DFT results

monoclinic C12H6F6N2O (space group C2/c, monoclinic)
functional: r2SCAN+rVV10
ΔE(VB1–VB2): 0.09 eV

C11H12Cl2N6O (space group P-1)
functional: r2SCAN+rVV10
ΔE(VB1–VB2): 0.00 eV